monoclinic ZrO$_2$ (P2$_1$/c, no. 14), calcium–strontium complex (Ca$_{Zr}$–Sr$_{Zr}$) / r2SCAN (remark: the host may rearrange around Ca_Zr–Sr_Zr(0); the host may rearrange around Ca_Zr–Sr_Zr(-2)) / ε(-2/0) − E$_v$: 0.63 eV
Hf$_3$Pd$_2$Al$_3$ (P$\bar{6}$2m, no. 189) / TM / DOS near E$_F$ (about ±0.2 eV): 0.573 states/eV per atom
LiCo$_2$GaO$_4$ (I$\bar{4}$2m, no. 121) / BLYP (remark: not the ground state) / largest on-site spin moment: 2.534 μB
MgCdSe$_2$ (C2/m, no. 12) / MACE-MPA-0 (machine-learned potential) / volume per atom: 22.4 Å³/atom
CoPtZn$_2$ (P4/mmm, no. 123) / r2SCAN+rVV10 / DOS near E$_F$ (about ±0.4 eV): 0.288 states/eV per atom / spin polarisation of the electronic states near the Fermi level: -16.36 % / largest on-site spin moment: 1.681 μB
Ba$_4$P$_3$ (Pbam, no. 55) / r2SCAN+rVV10 / calculated band gap E$_g$: 0.94 eV
Pm$_6$UO$_{12}$ (R$\bar{3}$, no. 148) / r2SCAN / electron density-of-states effective mass: 21 m0 / effective conduction band density of states (300 K): 2.5e+21 per cm³ / CB1–CB2 separation: 0.71 eV / m$_h$: 4.0 m0 / effective hole mass for density of states calculations: 14 m0 / VB effective density of states at 300 K: 1.4e+21 per cm³
Bi6MgO8(SO4)2 (C2) / r2SCAN + SOC / energy separation of the spin-split valence bands: 2 meV / SOC-induced conduction-band spin splitting: 88 meV / CB spin-splitting coefficient α: 0.34 eV Å